First-principles data

Task: estimate the DFT-r2SCAN result for magnesium indium sulfide (MgIn<sub>2</sub>S<sub>4</sub>) (Fd-3m, No. 227).
Answer: average linear thermal expansion coefficient at 1000 K 9.7 10⁻⁶/K and average linear thermal expansion coefficient at 1300 K 9.7 10⁻⁶/K